Computed values

r2SCAN meta-GGA gives the Nb 3d core level of Nb5Mo in Cmmm (reference: niobium, in space group 229) a binding energy from the Fermi level of 202.34 eV, a binding energy shift of 0.04 eV, an initial state part of the shift of 0.01 eV and a screening part of the shift of 0.03 eV.
HSE06 hybrid DFT gives the 2p3/2 core orbital of aluminum in MgAu5Al in P4/mmm, tetragonal a binding energy from the Fermi level of 73.12 eV.
HSE06 hybrid DFT predicts that the Mo 3d5/2 core level of TbMo6Se8 in R-3 has a binding energy from the Fermi level of 226.22 eV.
r2SCAN meta-GGA predicts that the 3d core orbital of germanium in YbRu2Ge2 in I4/mmm, tetragonal (reference: germanium, in space group 227) has a binding energy from the Fermi level of 28.22 eV, a binding energy shift of -1.14 eV, an initial state part of the shift of -0.89 eV and a screening part of the shift of -0.25 eV.
r2SCAN meta-GGA gives the 2p core orbital of magnesium in Li2BaMg2Si2 in R-3m, rhombohedral (reference: magnesium, in space group 194) a binding energy from the Fermi level of 49.67 eV, a binding energy shift of 0.17 eV, an initial state part of the shift of -0.33 eV and a screening part of the shift of 0.50 eV.
r2SCAN meta-GGA gives the 2p core orbital of titanium in 413 MAX phase AlTi4N3 (reference: titanium, in space group 194) a binding energy from the Fermi level of 454.48 eV, a binding energy shift of 0.68 eV, an initial state part of the shift of 0.60 eV and a screening part of the shift of 0.08 eV.